Simulation summary

## Cr₅B₃ (#140)
LAK results
unit cell volume: 318.1 Å³
number of atoms in the cell: 32
volume per atom: 9.940 Å³

## TiVO₄ (#109)
r²SCAN+U results
unit cell volume (Z = 4): 243.1 Å³

## Ag3VO4 (C2/c)
PBEsol results
volume of the unit cell (32 atoms): 447.2 Å³

## SnPb₃Cl₄I₄ (#1)
LDA results
unit cell volume (Z = 1): 390.1 Å³

## LaBiTe (#129)
rVV10 results
cell volume: 202.4 Å³
number of formula units Z: 2
volume per atom: 33.74 Å³

## MgGeO₃ ilmenite
PET-OMAD-S (machine-learned potential) results
unit-cell volume (hexagonal axes): 293.7 Å³
number of atoms in the cell: 30

## tetragonal GeS2 (I-42d)
PBEsol results
unit cell volume (12 atoms): 280.5 Å³
volume per atom: 23.38 Å³

## Ta3MnS8 (R-3m)
r²SCAN+rVV10 results
unit cell volume (hexagonal axes): 725.6 Å³
number of atoms in the cell: 36

## ZrAu₃ (#59)
r²SCAN results
volume of the conventional unit cell (Z = 2): 146.1 Å³

## rock-salt LaTe
PBEsol results
unit cell volume: 261.1 Å³
number of atoms in the cell: 8

## Ge₅Si₉ (#160)
MACE-MPA-0 (machine-learned potential) results
volume of the unit cell (hexagonal axes): 897.1 Å³
number of atoms in the cell: 42

## HfTi3O8 (P-4m2)
HSE06+D3 results
volume of the conventional unit cell: 141.1 Å³
number of formula units Z: 1
volume per atom: 11.76 Å³

## LaPdSi (#198)
PBEsol results
cell volume (12 atoms): 262.8 Å³

## Li₂AlRhO₄ (#10)
PET-OMat-S (machine-learned potential) results
conventional cell volume (8 atoms): 71.82 Å³

## Zr₅Pb₃ (#193)
r²SCAN results
cell volume V (16 atoms): 378.1 Å³
volume per atom: 23.63 Å³

## HfMo₅ (#65)
PBEsol results
unit cell volume (Z = 2): 191.9 Å³